CuAu-ordered GaAlN2 (P-4m2), Ga vacancy by HSE06 → transition level ε(3-/2-) measured from the VBM 2.92 eV, transition level ε(3-/2-) measured down from the CBM 1.25 eV
a-WO₃, S_O center, mean value for the sites sampled by HSE06 (remark: this method failed its lab check; a learned potential made the glass; the carrier often lies away from the defect) → transition level ε(-/0) measured from the VBM 3.40 eV, transition level ε(-/0) measured down from the CBM 0.36 eV
Na3AsS3 (P213), Na vacancy, site 4a at 0.08 0.08 0.08 by r2SCAN with HSE06 band edges (remark: further charges may be stable) → transition level ε(-/0) measured from the VBM 1.05 eV, transition level ε(-/0) measured down from the CBM 2.38 eV
LiTaF6 (R-3), Ta on Li's site by r2SCAN with HSE06 band edges → transition level ε(0/+) measured from the VBM 7.04 eV, transition level ε(0/+) measured down from the CBM 1.57 eV, transition level ε(-/0) measured from the VBM 7.98 eV
LaAuO (P4/nmm), O vacancy by DD-RSH-CAM (remark: The perfect crystal gains by a distortion that a defect or a carrier set off in another calculation, so it is probably unstable at 0 K, and these numbers are for the undistorted form) → transition level ε(+/2+) measured from the VBM 0.33 eV, transition level ε(+/2+) measured down from the CBM 0.04 eV, transition level ε(0/+) measured from the VBM 0.36 eV, transition level ε(0/+) measured down from the CBM 0.00 eV
NH₄CsF₂ (Pnma), S_N center by r2SCAN with HSE06 band edges → transition level ε(-/+) measured from the VBM 4.92 eV, transition level ε(-/+) measured down from the CBM 2.80 eV
HfAs₂O₇ (P2₁/c), Hᵢ center by HSE06 → transition level ε(-/+) measured from the VBM 4.05 eV, transition level ε(-/+) measured down from the CBM 2.19 eV
amorphous Sc2O3, Al on Sc's site, mean over sites by HSE06 (remark: this method failed its lab check; a learned potential made the glass; the carrier often lies away from the defect) → transition level ε(0/+) measured from the VBM 0.97 eV, transition level ε(0/+) measured down from the CBM 4.51 eV, transition level ε(-/0) measured from the VBM 5.04 eV, transition level ε(-/0) measured down from the CBM 0.44 eV
CaY₂S₄ (Pnma), Hᵢ center by DD-RSH-CAM → transition level ε(-/+) measured from the VBM 2.29 eV, transition level ε(-/+) measured down from the CBM 0.69 eV
Y3CuGeSe7 (P63), Se vacancy, site 6c at 0.09 0.57 0.75 by HSE06 (remark: further charges may be stable) → transition level ε(0/2+) measured from the VBM 0.67 eV, transition level ε(0/2+) measured down from the CBM 1.39 eV
Ag₂HgSnTe₃S (Cm), Sr_Ag center by HSE06 → transition level ε(0/+) measured from the VBM 0.55 eV, transition level ε(0/+) measured down from the CBM 0.00 eV
orthorhombic As₂O₅, S_O center, Wyckoff site 4a, x = 0.21, y = 0.22, z = 0.25 by HSE06 → transition level ε(0/+) measured from the VBM 1.14 eV, transition level ε(0/+) measured down from the CBM 2.62 eV
Sn(PF₆)F (P1), V_F center, Wyckoff site 1a, x = 0.54, y = 0.92, z = 0.87 by DD-RSH-CAM (remark: further charges may be stable) → transition level ε(-/+) measured from the VBM 5.33 eV, transition level ε(-/+) measured down from the CBM 3.07 eV
Cs₂Ac₂ZrSe₆ (C2/m), V_Cs center by DD-RSH-CAM (remark: further charges may be stable) → transition level ε(-/+) measured from the VBM 0.91 eV, transition level ε(-/+) measured down from the CBM 2.46 eV
La₃YO₆ (R3̄), N_O center, crystallographic site 18f, atomic coordinates (0.03, 0.21, 0.41) by HSE06 (remark: further charges may be stable) → transition level ε(0/2+) measured from the VBM 1.72 eV, transition level ε(0/2+) measured down from the CBM 3.66 eV, transition level ε(-/0) measured from the VBM 2.30 eV, transition level ε(-/0) measured down from the CBM 3.08 eV
arsenopyrite-type RuSbS, O_S center by r2SCAN with HSE06 band edges (remark: further charges may be stable) → transition level ε(-/0) measured from the VBM 1.23 eV, transition level ε(-/0) measured down from the CBM 0.31 eV, transition level ε(2-/-) measured from the VBM 1.39 eV, transition level ε(2-/-) measured down from the CBM 0.15 eV
A-type La₂O₃, N_O-Si_La pair by HSE06 (remark: N_O–Si_La(+5) may not be converged) → transition level ε(3+/5+) measured from the VBM 1.73 eV, transition level ε(3+/5+) measured down from the CBM 3.58 eV
monoclinic HfO₂, Si_Hf-Nᵢ pair by HSE06 → transition level ε(3+/5+) measured from the VBM 0.42 eV, transition level ε(3+/5+) measured down from the CBM 5.27 eV, transition level ε(2+/3+) measured from the VBM 1.58 eV, transition level ε(2+/3+) measured down from the CBM 4.11 eV, transition level ε(+/2+) measured from the VBM 2.36 eV, transition level ε(+/2+) measured down from the CBM 3.33 eV
Ba₃Sn₂ (P4₃2₁2), B_Sn center by r2SCAN with HSE06 band edges → transition level ε(0/+) measured from the VBM 0.34 eV, transition level ε(0/+) measured down from the CBM 0.41 eV, transition level ε(-/0) measured from the VBM 0.58 eV, transition level ε(-/0) measured down from the CBM 0.17 eV
kyanite (Al2SiO5) (P-1), Al vacancy, site 2i at 0.04 0.32 0.3 by r2SCAN with HSE06 band edges (remark: further charges may be stable) → transition level ε(3-/2-) measured from the VBM 3.75 eV, transition level ε(3-/2-) measured down from the CBM 3.95 eV
YSc₂In₃Se₆ (C2/m), F_Se center, 4i site at (0.28, 0, 0.8) by r2SCAN+rVV10 with HSE06 band edges → transition level ε(0/+) measured from the VBM 0.71 eV, transition level ε(0/+) measured down from the CBM 0.02 eV
O-form P₂O₅, Cuᵢ center by r2SCAN with HSE06 band edges → transition level ε(+/2+) measured from the VBM 2.12 eV, transition level ε(+/2+) measured down from the CBM 5.50 eV, transition level ε(-/+) measured from the VBM 5.05 eV, transition level ε(-/+) measured down from the CBM 2.57 eV
quartz (SiO₂) (P3₂21), C_O-C_O pair by PBE0 (remark: C_O–C_O(-2) has rearranged away from the named sites; C_O–C_O(-4) may not be converged) → transition level ε(4-/2-) measured from the VBM 8.12 eV
ScVO₄ (Cmcm), Vac_O center, crystallographic site 8f, atomic coordinates (0, 0.24, 0.04) by DD-RSH-CAM (remark: further charges may be stable) → transition level ε(+/2+) measured from the VBM 2.25 eV, transition level ε(+/2+) measured down from the CBM 4.00 eV
monoclinic ZrO₂, N_O-Nb_Zr pair by PBE0 → transition level ε(0/3+) measured from the VBM 1.92 eV, transition level ε(-/0) measured from the VBM 4.62 eV, transition level ε(2-/-) measured from the VBM 5.19 eV
Cu3P4S3Br3 (Pnma), Se on Br's site, site 8d at 0.2 0.05 0.84 by DD-RSH-CAM → transition level ε(0/+) measured from the VBM 0.08 eV, transition level ε(0/+) measured down from the CBM 3.59 eV, transition level ε(-/0) measured from the VBM 1.88 eV, transition level ε(-/0) measured down from the CBM 1.79 eV
CdSnP₂ chalcopyrite, Hᵢ center by HSE06 → transition level ε(0/+) measured from the VBM 1.20 eV, transition level ε(0/+) measured down from the CBM 0.00 eV
argyrodite Cu₈SiSe₆ (Pmn2₁), V_Cu center, Wyckoff site 2a, x = 0, y = 0.09, z = 0 by r2SCAN with HSE06 band edges (remark: By its imaginary polar vibration the perfect crystal would distort at 0 K, and these numbers are for the undistorted form) → transition level ε(-/0) measured from the VBM 0.03 eV, transition level ε(-/0) measured down from the CBM 1.26 eV
stillwellite-type BaBPO₅, Ge_B center by HSE06 → transition level ε(-/+) measured from the VBM 3.68 eV, transition level ε(-/+) measured down from the CBM 3.85 eV
β-Ga₂O₃ (C2/m), C_O-Li_Ga pair by PBE0 (remark: C_O–Li_Ga(-1) has rearranged away from the named sites) → transition level ε(-/2+) measured from the VBM 3.86 eV
LaY₇O₁₂ (C2/c), V_O center, crystallographic site 8f, atomic coordinates (0.13, 0.36, 0.03) by HSE06 → transition level ε(+/2+) measured from the VBM 3.08 eV, transition level ε(+/2+) measured down from the CBM 2.49 eV, transition level ε(0/+) measured from the VBM 4.12 eV, transition level ε(0/+) measured down from the CBM 1.45 eV, transition level ε(-/0) measured from the VBM 5.16 eV, transition level ε(-/0) measured down from the CBM 0.41 eV
tetragonal LaOF (P4/nmm), Hf_La center by r2SCAN with HSE06 band edges → transition level ε(0/+) measured from the VBM 4.74 eV, transition level ε(0/+) measured down from the CBM 1.62 eV, transition level ε(-/0) measured from the VBM 4.87 eV, transition level ε(-/0) measured down from the CBM 1.50 eV